Formula & Symmetry & Functional & Nearest neighbours (Ti–Al) [Å] & Nearest neighbours (Al–Al) [Å] & Nearest neighbours (Yb–Al) [Å] \\
\hline
YbTi2Al20 & Fd-3m & r2SCAN & 2.58 & 2.69 & 3.15 \\